Calculated properties

compound; space group; system; method; median phonon mean free path for heat conduction [nm]; thermal-conductivity-weighted median phonon group velocity [km/s]; median relaxation time of heat-carrying phonons [ps]
Ti₂Pd₂InSb (titanium palladium indium antimonide); I4̄2d, no. 122; T = 300 K; r2SCAN meta-GGA; 100; 2.6; 33
PtSn₃S₈ (platinum tin sulfide); R3̄m, no. 166; T = 600 K; r²SCAN+rVV10; 45; 3.1; 12
ZnBeS2; R3m; at 300 K; r2SCAN meta-GGA; 110; 3.4; 36
PtSe2F; P-1; at 300 K; r²SCAN+rVV10; 28; 2.1; 12
LaRhO₃ (lanthanum rhodium oxide); Pnma, no. 62; T = 600 K; r2SCAN meta-GGA; 11; 2.7; 4.1
NbP (niobium phosphide); I4₁md, no. 109; T = 300 K; r2SCAN meta-GGA; 140; 3.9; 33
FeBO₃; Pnma, no. 62; T = 300 K; r²SCAN+U; 36; 4.1; 6.8
BiGa2S4; P4/nnc; at 600 K; r2SCAN meta-GGA; 27; 2.0; 14
Mg₂ScCr₃Se₈ (magnesium scandium chromium selenide); R3̄m, no. 166; T = 600 K; r2SCAN meta-GGA; 64; 2.4; 19
Mg2MnN2; C2/m; at 600 K; r2SCAN meta-GGA; 26; 4.4; 5.4
Ca₇CuPt₂O₁₂ (calcium copper platinum oxide); C2, no. 5; T = 300 K; r2SCAN meta-GGA; 22; 3.1; 5.5
ordered W₀.₇₅Mo₀.₂₅Te₀.₅Se₁.₅; P6̄m2, no. 187; T = 300 K; r²SCAN+rVV10; 130; 2.5; 46
La₂TeO₆; P2₁2₁2₁, no. 19; T = 600 K; r2SCAN meta-GGA; 20; 2.5; 7.2
InBr₃ (indium bromide); C2/m, no. 12; T = 600 K; r²SCAN+rVV10; 8.9; 1.4; 5.5
BeCr2O4; Pnma; at 300 K; r²SCAN+U; 140; 5.0; 26
Cs4Pa3US12; Im-3m; at 300 K; r²SCAN+rVV10; 15; 2.4; 6.3
Sr2LaNbN4; Pmn21; at 600 K; r2SCAN meta-GGA; 26; 2.6; 8.7
D88 Ti₅Si₃; -; T = 600 K; r2SCAN meta-GGA; 22; 4.0; 5.5
Ca2MgS3; P-3m1; at 600 K; r2SCAN meta-GGA; 6.8; 3.3; 2.0
MnTiO₃-I; -; T = 600 K; r²SCAN+U; 19; 3.9; 3.7
KFeBr₃ (potassium iron bromide); Pnma, no. 62; T = 300 K; r²SCAN+U+rVV10; 8.5; 1.6; 4.8
KMnBr₃ (potassium manganese bromide); Pnma, no. 62; T = 300 K; r²SCAN+U+rVV10; 7.1; 1.5; 4.4
BaSn₂S₅ (barium tin sulfide); Pccn, no. 56; T = 600 K; r²SCAN+rVV10; 12; 2.0; 5.9
NiAs-type NiSe; -; T = 600 K; r2SCAN meta-GGA; 4.0; 2.2; 1.8